Within r2SCAN+rVV10, InAlO3 (space group R3c) is found to have a formation energy of -2.59 eV per atom.
Ta4V2MnCo5 (space group Amm2) was studied in PBEsol, where its formation energy equals -0.30 eV per atom.
Within MACE-MPA-0 (machine-learned potential), TiPtGa (space group P6_3/mmc) is found to have a formation energy of -0.84 eV per atom.
Within r2SCAN+rVV10, CuAu-ordered copper aluminum selenide is found to have a formation energy of -0.64 eV per atom.
Within r2SCAN, FeNi15Cu4 (space group P4/mmm) is found to have a formation energy of 0.01 eV per atom.
Within PBEsol, Y4PSe2O (space group P2/m) is found to have a formation energy of -2.04 eV per atom.
Dy2SiO4Se (space group Pbcm) was studied in r2SCAN, where its formation energy equals -3.33 eV per atom.
Within r2SCAN, double perovskite barium indium niobate is found to have a formation energy of -2.95 eV per atom.
TiCoAl (space group P6_3/mmc) was studied in r2SCAN, where its formation energy equals -0.47 eV per atom.
Within r2SCAN+rVV10, Na8Sb2Po (space group Immm) is found to have a formation energy of -0.66 eV per atom.
Within PBEsol, ScRuNiZn (space group F-43m) is found to have a formation energy of -0.30 eV per atom.
TiTa3Si2 (space group Fmm2) was studied in LDA (remark: doubtful: it includes the strain energy of another functional's geometry), where its formation energy equals -0.63 eV per atom.
Within PBEsol+D3, Cd8SeTe7 (space group Fmm2) (remark: doubtful: it includes the strain energy of another functional's geometry) is found to have a formation energy of -0.28 eV per atom.
trigonal K3NaCr2O8 was studied in r2SCAN, where its formation energy equals -2.14 eV per atom.
Mg3Rh2Pt (space group Cmmm) was studied in r2SCAN, where its formation energy equals -0.64 eV per atom.
Cr3Ni (space group Pm-3n) was studied in r2SCAN, where its formation energy equals 0.13 eV per atom.